First-principles data

crystal  space group  functional  remark  energy to give off solid Se [eV per Se atom]
BaHfSe3  Cmc2_1  r2SCAN+rVV10  the crystal is unstable  1.70